Simulation summary

| compound | space group | theory | remark | result |
|---|---|---|---|---|
| Fm-3m K2SiF6(111) on Fm-3m NaCl(100) | - | r2SCAN+rVV10 with HSE06 band edges | - | valence-band edge of K2SiF6 above that of NaCl -2.39 eV; conduction-band edge of K2SiF6 above that of NaCl 1.13 eV |
| SrAuZn2Sn | I4mm | r2SCAN | - | lowest zone-center optical phonon frequency (negative if imaginary) 41.72 1/cm |
| Pt5MnSi | P4/mmm, #123 | r2SCAN | - | magnetic moment per atom 0.6 μ_B/atom |
| (In2O3)0.342(ZnO)0.295(SnO2)0.242(HfO2)0.121 glass | - | r2SCAN+rVV10 | a learned potential made the glass | average Born effective charge of Hf 4.88 e; average Born effective charge of In 3.29 e; average Born effective charge of O -2.18 e; average Born effective charge of Sn 4.06 e; average Born effective charge of Zn 2.18 e |